First-principles data

r²SCAN run on MgIr4B3 (space group Pmmm) finished: wavelength of the dip in reflectivity = 550 nm, reflectivity at the bottom of the spectral dip = 39 %
r²SCAN run on Ta2Nb3W3 (space group Immm) finished: mean atoms-in-molecules (AIM) charge on Ta = 0.22 e, mean atoms-in-molecules (AIM) charge on Nb = 0.62 e, mean atoms-in-molecules (AIM) charge on W = -0.77 e
r²SCAN run on SrAu3Ga2 (space group C2/m) finished: DOS at the Fermi level (SOC included) = 0.35 per eV per atom
r2SCAN+rVV10 with HSE06 band edges run on Ge3TeSe2 (space group P3m1), Tb on Ge's site, site 1a at 0 0 0, in the growth that favours it most finished: defect formation energy E^f for a mid-gap Fermi level = 1.06 eV
r2SCAN+rVV10 shifted to the HSE06 gap run on Ruddlesden-Popper Ba3Zr2S7 (space group P42/mnm) finished: calculated absorption onset energy minus bandgap = 0.22 eV, threshold energy for direct absorption of 10 per micrometer = 2.62 eV, 589 nm absorption coefficient due to k-conserving transitions = 1.7 per μm, ideal solar cell efficiency η (thickness L = 0.5 μm, direct absorption) = 22.1 %
r2SCAN + SOC run on La3BiO3 (space group C2/m) (remark: The undoped crystal's own electrons and holes change the coefficient by 10 μV/K or more up to 10¹⁸ per cm³ at 600 K and up to 10¹⁹ at 900 K, and the second set's often at heavier doping and lower temperature too. Those values hang on the gap, and on giving electrons and holes the same relaxation time. r2SCAN usually makes a gap too narrow. HSE06 gives these bands a gap of 0.89 eV) finished: ni(600 K) = 2.8e+17 cm⁻³, ni(900 K) = 5.5e+18 cm⁻³
LDA run on BaSrCa2O8 (space group C2/m) (remark: doubtful: it includes the strain energy of another functional's geometry) finished: enthalpy of formation = -2.29 eV atom⁻¹
r2SCAN+rVV10 run on CaY2Se4 (space group Imma) finished: Ca-projected ⟨ωph⟩ = 175 1/cm, Y-projected ⟨ωph⟩ = 145 1/cm, Se-projected ⟨ωph⟩ = 136 1/cm
r²SCAN run on VAl (space group Cmmm) finished: L* value = 78, CIELAB a* (+ red, − green) = -1, CIELAB b* = 1, C* value in CIELAB color space = 1
r²SCAN run on LaScRuO6 (space group P312) finished: modulus of elasticity in shear = 47.0 GPa, elastic modulus (E) = 126 GPa, Poisson's ratio ν = 0.34, density = 5.12 g/cc, B = 130 GPa, universal elastic anisotropy (AU) = 0.76
r2SCAN+rVV10 run on NdPt2(111) (Fd-3m) grown on Ta2O5(100) (C2/c) (remark: this method failed a lab check: work of separation) finished: work per unit area to separate the interface into two free surfaces = 2.32 J/m2
r²SCAN run on NiPt8Cu2 (space group C2/m) finished: relative change in magnetic moment per unit volumetric strain, (dM/M)/(dV/V) = 2.22, B = 236 GPa
rVV10 run on MgTiAuPd (space group F-43m) finished: enthalpy of formation = -0.53 eV atom⁻¹
r²SCAN run on La8PdSn2 (space group C2/m) finished: width of the photon-energy range with hyperbolic dispersion = 0.00 eV, interband ε2 averaged over 800–2500 nm = 44
r²SCAN run on LiCa2SiN3 (space group P21/c), at 600 K finished: median MFP of heat-carrying phonons = 10 nm, median group velocity of heat-carrying phonons = 3.7 km/s, median relaxation time τ of the heat carriers = 2.5 ps
HSE06 run on Zn3Sn2O7 (space group Cmc21), (100) surface, ending in ZnO over O, from the bulk band edges finished: surface EA = 4.46 eV